WC run on cubic Mn2CoAl [F-43m] (remark: doubtful: the run may have ended in a false, metastable or unconverged electronic or spin state) finished: magnetic moment = 7.45 μB/formula unit